* Sc3Zn7Al2 (space group R-3m): r²SCAN (ρλ)_max (worst transport axis) 17.8 ×10⁻¹⁶ Ω m²
* Sr2CuZn3Sn4 (space group P-4m2): r²SCAN (ρλ)_max (worst transport axis) 37.5 ×10⁻¹⁶ Ω m²
* LiEu4Ti3O12 (space group P-1): r²SCAN (ρλ)_max (worst transport axis) 137 ×10⁻¹⁶ Ω m², transport spin polarization 100 %
* Y2MgNi4Ga3 (space group P-4m2): r²SCAN (ρλ)_max (worst transport axis) 19.4 ×10⁻¹⁶ Ω m²
* Y2NiIr3P4 (space group P-4m2): r²SCAN (ρλ)_max (worst transport axis) 31.5 ×10⁻¹⁶ Ω m²
* Ba2PdAu3Zn4 (space group P-4m2): r²SCAN (ρλ)_max (worst transport axis) 27.8 ×10⁻¹⁶ Ω m²
* Ag3PdF8 (space group R-3m): r²SCAN (ρλ)_max (worst transport axis) 51.6 ×10⁻¹⁶ Ω m², transport spin polarization -100 %
* Sc2Zr3Zn2 (space group R3m): r²SCAN (ρλ)_max (worst transport axis) 91.8 ×10⁻¹⁶ Ω m²
* Y2MgPd3Ge4 (space group P-4m2): r²SCAN (ρλ)_max (worst transport axis) 26.1 ×10⁻¹⁶ Ω m²
* YV6Sn6 (space group P6/mmm): r²SCAN (ρλ)_max (worst transport axis) 55.5 ×10⁻¹⁶ Ω m²
* SrPdSn4 (space group Cmcm): r²SCAN (ρλ)_max (worst transport axis) 18.7 ×10⁻¹⁶ Ω m²
* LaNiIrSn2 (space group P4/nmm): r²SCAN (ρλ)_max (worst transport axis) 30.5 ×10⁻¹⁶ Ω m²
* CaMnFeAs2 (space group I-4m2): r²SCAN (ρλ)_max (worst transport axis) 477 ×10⁻¹⁶ Ω m²
* Ni2RhPtGe2 (space group P4mm): r²SCAN (ρλ)_max (worst transport axis) 16.1 ×10⁻¹⁶ Ω m²
* Nb3Mn2Fe (space group P4/mmm): r²SCAN (ρλ)_max (worst transport axis) 14.2 ×10⁻¹⁶ Ω m², transport spin polarization -13 %
* Y2Au3Zn4Al (space group P-4m2): r²SCAN (ρλ)_max (worst transport axis) 19.5 ×10⁻¹⁶ Ω m²
* CaMgPd2 (space group P4/mmm): r²SCAN (ρλ)_max (worst transport axis) 15.4 ×10⁻¹⁶ Ω m²
* Cs3K2UO6 (space group C2/m): r²SCAN (ρλ)_max (worst transport axis) 336 ×10⁻¹⁶ Ω m², transport spin polarization -100 %
* Fe3W4N8 (space group C2/m): r²SCAN (ρλ)_max (worst transport axis) 112 ×10⁻¹⁶ Ω m², transport spin polarization -48 %
* LaAl (space group Cmcm): r²SCAN (ρλ)_max (worst transport axis) 55.3 ×10⁻¹⁶ Ω m²
* Hf12TiAl3 (space group P4/mmm): r²SCAN (ρλ)_max (worst transport axis) 28.4 ×10⁻¹⁶ Ω m²
* SnTaS2 (space group P-6m2): r²SCAN (ρλ)_max (worst transport axis) 58.6 ×10⁻¹⁶ Ω m²
* Y6NiRh5 (space group Cmmm): r²SCAN (ρλ)_max (worst transport axis) 19.5 ×10⁻¹⁶ Ω m²
* Pt2RhS6 (space group C2/m): r2SCAN+rVV10 (ρλ)_max (worst transport axis) 102 ×10⁻¹⁶ Ω m²